DFT results

According to r2SCAN+D3(BJ), CaC$_2$-I has a cell volume of 94.05 Å³ and a number of formula units Z of 2.
According to GFN1-xTB (tight binding), Co$_4$GeSi$_3$ [Pmc2$_1$, No. 26] (remark: doubtful: it relaxed to a cell whose proportions differ from the given one's by over 8%) has a cell volume of 203.0 Å³, a number of atoms in the cell of 16 and a volume per atom of 12.69 Å³.
At the DFT-r2SCAN level, MgAl$_2$S$_4$ [I$\bar{4}$3d, No. 220] shows a cell volume of 2303 Å³ and a number of formula units Z of 12.
According to DFT-r2SCAN, Th$_3$Al$_3$Si [Imm2, No. 44] has a cell volume of 346.5 Å³ and a number of formula units Z of 2.
At the GFN1-xTB (tight binding) level, SnGeSi [P3m1] shows a cell volume of 157.2 Å³ and a number of formula units Z of 2.
At the DFT-r2SCAN level, LiTaW2ON4 [P-6c2] shows a cell volume of 567.0 Å³ and a number of formula units Z of 6.
At the MACE-MPA-0 (machine-learned potential) level, ZnSnBi$_2$ [Fm$\bar{3}$m, No. 225] shows a cell volume of 436.0 Å³, a number of atoms in the cell of 16 and a volume per atom of 27.25 Å³.
At the DFT-r2SCAN level, K$_3$NbO$_2$(O$_2$)$_2$ [P$\bar{4}$2m, No. 111] shows a cell volume (20 atoms) of 341.2 Å³ and a volume per atom of 17.06 Å³.